1. β′-AgZn (space group Pm-3m): PET-OMat-S (machine-learned potential) cell volume 32.29 Å³, number of atoms in the cell 2, volume per atom 16.15 Å³
2. CoMnPN3 (space group Cc): r2SCAN+rVV10 cell volume (24 atoms) 246.0 Å³
3. LiZn2 (space group P6/mmm): r2SCAN cell volume 43.90 Å³, number of atoms in the cell 3, volume per atom 14.63 Å³
4. Rh$_{2}$Cu (space group P$\bar{3}$m1): r2SCAN cell volume 39.42 Å³, number of formula units Z 1